Simulation summary

r²SCAN run on rhombohedral HoTlS2 in R-3m, temperature: 300, carriers: holes, doping: 19 finished: μh (AMSET, 300 K, second-best axis) = 29 cm2/V·s, polar optical phonon (POP) fraction of intrinsic hole scattering at 300 K = 98 %, μh (p = 10¹⁹ cm⁻³, 300 K, AMSET) = 89 cm2/V·s, hole conductivity σp from AMSET (10¹⁹ holes/cm³, 300 K) = 142 S/cm, maximum p-type thermoelectric figure of merit at 300 K (assumed κL) = 0.14, deformation potential constant for holes = 2.3 eV
r²SCAN run on tetragonal ZnCuPS4 in I-4, temperature: 300, carriers: holes, doping: 19 finished: μh (AMSET, 300 K, second-best axis) = 15 cm2/V·s, polar optical phonon (POP) fraction of intrinsic hole scattering at 300 K = 96 %, μh (p = 10¹⁹ cm⁻³, 300 K, AMSET) = 17 cm2/V·s, hole conductivity σp from AMSET (10¹⁹ holes/cm³, 300 K) = 27 S/cm, maximum p-type thermoelectric figure of merit at 300 K (assumed κL) = 0.24, deformation potential constant for holes = 1.0 eV
r²SCAN run on cubic SrH2 (strontium hydride) in Fm-3m, temperature: 300, carriers: holes, doping: 19 finished: μh (AMSET, 300 K, second-best axis) = 1257 cm2/V·s, polar optical phonon (POP) fraction of intrinsic hole scattering at 300 K = 99 %, μh (p = 10¹⁹ cm⁻³, 300 K, AMSET) = 169 cm2/V·s, hole conductivity σp from AMSET (10¹⁹ holes/cm³, 300 K) = 271 S/cm, maximum p-type thermoelectric figure of merit at 300 K (assumed κL) = 0.28, deformation potential constant for holes = 0.1 eV
AMSET (r2SCAN's bands fitted to HSE06's, with spin-orbit coupling) run on 3R β-copper(I) thiocyanate in R3m, temperature: 300, bands: hse06, carriers: holes, doping: 19 finished: μh (AMSET, 300 K, second-best axis) = 25 cm2/V·s, polar optical phonon (POP) fraction of intrinsic hole scattering at 300 K = 96 %, intrinsic hole–polar-phonon scattering rate at 300 K = 79.5 per ps, AMSET thermopower at 300 K for 10¹⁹ cm⁻³ hole doping = 361 μV K⁻¹